Within r²SCAN+rVV10, LiBaAgSnS4 (space group I-4) is found to have a cell volume (16 atoms) of 384.2 Å³.
LiMgHgSb (space group F4̄3m, #216) was studied in HSE06 hybrid DFT, where its cell volume equals 350.0 Å³ and its number of atoms in the cell equals 16.
Ba2Ir3O8 (space group C2/m) was studied in r2SCAN meta-GGA, where its cell volume (26 atoms) equals 394.9 Å³ and its volume per atom equals 15.19 Å³.
Within revPBE0, Sn2GeSi3N8 (space group Cc) is found to have a cell volume of 712.0 Å³ and a number of formula units Z of 4.